First-principles data

Compound & Space group & Case & experiment & Method & Result \\
\hline
CuGeHf & P6$_{3}$/mmc & - & - & PET-OMat-S (machine-learned potential) & lowest optical phonon at the zone centre (negative if imaginary) 73.30 cm⁻¹ \\
Mo$_{3}$Ni & Cmmm & - & - & DFT-r2SCAN & energy of formation 0.07 eV per atom \\
ordered ZnTe$_{0.5}$Se$_{0.5}$ & Cm & hydrogen at an interstitial site (H$_\text{i}$), growth conditions giving the lowest defect formation energy & - & r²SCAN+rVV10 with HSE06 band edges & formation energy with Fermi level in mid gap 2.28 eV \\
lithium hydrogen fluoride & R$\bar{3}$m & conduction-band electrons & - & HSE06 with spin–orbit coupling & Seebeck coefficient at 300 K (doping 1e+18 per cm³) -455 μV/K; Seebeck coefficient at 300 K (doping 1e+19 per cm³) -261 μV/K; Seebeck coefficient at 300 K (doping 1e+20 per cm³) -97 μV/K; Seebeck coefficient at 300 K (doping 1e+21 per cm³) -23 μV/K \\
Ag5Li & Pmmm & - & - & DFT (LDA) & calculated band gap 0.00 eV \\
C$_{3}$Ge$_{2}$Si & Imm2 & - & - & GFN1-xTB (tight binding) & lowest optical phonon at the zone centre (negative if imaginary) 148.2 cm⁻¹ \\
Sb2Te2S & R-3m & (01-111) surface, ending in Te over Sb & - & r²SCAN+rVV10 & outer atoms move out from slab middle (Te) -0.03 Å \\
vacancy-ordered double perovskite Tl2ZrCl6 & Fm-3m & - & density = 4.65 g/cm³ & r²SCAN+rVV10 & energy above hull 0.0 meV/atom; cohesive energy 3.88 eV/atom; density 4.85 g/cm³; formation energy with spin-orbit coupling -1.778 eV/atom \\
NaCl & P63/mmc & - & NaCl (Fm-3m): refractive index = 1.5443 (single crystal, at 589 nm, 293 K); NaCl (cubic, Fm-3m): electronic permittivity = 2.25 & DFT-r2SCAN & mean electronic relative permittivity 2.125; long-wavelength refractive index (mean over directions) 1.458; birefringence (extraordinary less ordinary index) 0.027 \\
ScZr4S8 & R-3m & - & - & DFT-r2SCAN & volume 21.4 Å³ per atom \\
lithium nitridovanadate & P4$_{2}$/nmc & at a temperature of 300 K & - & DFT-r2SCAN & lattice thermal conductivity (a) 5.3 W/(m K); lattice thermal conductivity (b) 5.3 W/(m K); lattice thermal conductivity (c) 6.6 W/(m K) \\
AsBa$_{2}$BiCa$_{2}$O & I4mm & - & - & r²SCAN+rVV10 and r²SCAN & electron Frohlich coupling 0.882; electron polaron binding 21 meV; electron polaron mass 0.23 m_e; hole Frohlich coupling 1.10; hole polaron binding 27 meV; hole polaron mass 0.38 m_e \\
Er2CCl2 & P-3m1 & - & - & HISS & net moment 1.20 μB per atom \\
TiGeSi & Cmcm & compare: mixture & - & RPBE against the same mixture relaxed again & energy in RPBE above the mixture of its competing phases 49 meV per atom \\
AuPd$_{7}$ & Fm$\bar{3}$m & - & - & PET-MAD-S 1.6 (machine-learned potential) & bulk modulus 161 GPa \\
CuFeP & P4/nmm & - & - & DFT-r2SCAN & field gradient Vzz (P) -3.05 ×10²¹ V/m²; field gradient's asymmetry (P) 0.47 \\